Simulation summary

Within LDA, monoclinic BaSnS2 (P2_1/c) is found to have a volume of the unit cell (Z = 4) of 433.4 Å³.
monoclinic Y2SbSe (C2/m) was studied in PBEsol, where its volume of the unit cell equals 208.0 Å³ and its number of formula units Z equals 2.
Within r²SCAN, tetragonal Sr2MgO2Cl2 (I4/mmm) is found to have a volume of the unit cell of 251.7 Å³ and a number of formula units Z of 2.
Within r²SCAN, monoclinic ScAlN2 (Cm) is found to have a volume of the unit cell of 290.7 Å³ and a number of formula units Z of 6.
cubic PdAl2 (Fm-3m) was studied in LAK, where its volume of the unit cell (Z = 4) equals 211.1 Å³.
Within r²SCAN+rVV10, C6H10NO5P (P-1) is found to have a volume of the unit cell of 396.5 Å³ and a number of formula units Z of 2.
Within r²SCAN+SOC, CuLi4 (I4/m) is found to have a volume of the unit cell of 159.3 Å³ and a number of formula units Z of 2.
trigonal AlB3N2P2 (P3m1) was studied in rev-vdW-DF2, where its volume of the unit cell equals 108.8 Å³, its number of formula units Z equals 1 and its volume per atom equals 13.60 Å³.
Within r²SCAN, monoclinic Pd5Pb (C2/m) is found to have a volume of the unit cell of 193.6 Å³ and a number of formula units Z of 2.
Within LDA, rhombohedral MgCN2 (R-3m) is found to have a volume of the unit cell (hexagonal axes, Z = 3) of 124.9 Å³ and a volume per atom of 10.41 Å³.
Ca4SbTe2Cl (I4/mmm) was studied in AM05, where its volume of the unit cell equals 488.4 Å³ and its number of formula units Z equals 2.
Within PBEsol, orthorhombic AuSn (Pnma) is found to have a volume of the unit cell of 170.8 Å³ and a number of atoms in the cell of 8.